With MACE-MPA-0 (machine-learned potential), we obtain for HfZr₂Se₆ (Immm, no. 71) (remark: doubtful: it relaxed to a cell whose proportions differ from the given one's by over 8%) a unit cell volume of 418.5 Å³ and a number of atoms in the cell of 18. Calculations on BaCu₂GeS₄ (P3₁21, no. 152) with DFT (PBEsol) yield a cell volume of 502.9 Å³ and a number of formula units Z of 3. Calculations on Hf₂VC₂N (Imm2, no. 44) with DFT (r2SCAN) yield a cell volume (Z = 2) of 134.2 Å³. With AM05, we obtain for Na2CdSiSe4 (I-42m) a volume of the unit cell of 381.4 Å³ and a number of formula units Z of 2. With DFT (PBEsol), we obtain for Mg₃HgSe₄ (P-43m, no. 215) a cell volume V of 214.4 Å³ and a number of formula units Z of 1. Calculations on rhombohedral Bi2Se3 (R-3m) with PBEsol+D3(BJ) yield a volume of the conventional unit cell (hexagonal axes) of 411.1 Å³ and a number of formula units Z of 3. With DFT (r2SCAN), we obtain for Ti4RuSi3 (I4/mcm) a unit cell volume of 470.1 Å³ and a number of atoms in the cell of 32. With DFT (r2SCAN), we obtain for Pt₂NiAl (Fm-3m, no. 225) a volume of the unit cell (Z = 4) of 217.3 Å³. Calculations on NpCuNO (P4/nmm, no. 129) with DFT (PBEsol) yield a volume of the unit cell of 91.34 Å³, a number of formula units Z of 2 and a volume per atom of 11.42 Å³. With DFT (r2SCAN), we obtain for Mg₂Zr₂C (P-3m1, no. 164) a unit-cell volume (Z = 1) of 99.75 Å³ and a volume per atom of 19.95 Å³. Calculations on Bi₂CoSbO₈ (Cmmm, no. 65) with r2SCAN+U yield a cell volume V of 308.4 Å³ and a number of atoms in the cell of 24. Calculations on NiCu6 (C2/m) with MEAM (force field) yield a conventional cell volume (Z = 2) of 163.3 Å³ and a volume per atom of 11.66 Å³. Calculations on V8GeSi9As6 (Pmm2) with DFT (r2SCAN) yield a cell volume V of 339.6 Å³ and a number of formula units Z of 1. With DFT (PBEsol), we obtain for In₄Sn₂SeS (I-4, no. 82) a cell volume of 504.7 Å³, a number of atoms in the cell of 16 and a volume per atom of 31.54 Å³. With DFT (r2SCAN), we obtain for LaYCF (P-3m1, no. 164) a unit cell volume of 155.8 Å³, a number of atoms in the cell of 8 and a volume per atom of 19.47 Å³. With DFT (r2SCAN), we obtain for Rh₁₃Cu₂ (I4/mmm, no. 139) a unit cell volume (30 atoms) of 404.7 Å³ and a volume per atom of 13.49 Å³. Calculations on Mg₄NiV₃P₁₆O₄₈ (P-1, no. 2) with r2SCAN+U yield a volume of the conventional unit cell (72 atoms) of 861.8 Å³ and a volume per atom of 11.97 Å³. With DFT (r2SCAN), we obtain for La₉Rh₂Te₈ (R-3m, no. 166) a volume of the conventional unit cell (hexagonal axes) of 1840 Å³ and a number of atoms in the cell of 57. With r2SCAN+D3(BJ)-ATM, we obtain for SrCaZr2N4 (P4mm) a volume of the conventional unit cell of 131.3 Å³ and a number of atoms in the cell of 8. Calculations on CsRh₂₈Te₄ (P4/mmm, no. 123) with DFT (r2SCAN) yield a volume of the conventional unit cell (33 atoms) of 602.2 Å³. Calculations on TaNb₂Ti₂Mo (Cmmm, no. 65) with hybrid DFT (HSE06) yield a unit-cell volume (12 atoms) of 205.9 Å³. With DFT (PBEsol), we obtain for In₄AlAs₄Sb (R3m, no. 160) a unit cell volume (hexagonal axes, 30 atoms) of 848.7 Å³. Calculations on Cs₂CdSe₂ (Ibam, no. 72) with rev-vdW-DF2 yield a unit cell volume (20 atoms) of 763.4 Å³. Calculations on CaYAgS3 (P21/m) with MACE-MPA-0 (machine-learned potential) yield a cell volume V of 271.8 Å³ and a number of atoms in the cell of 12.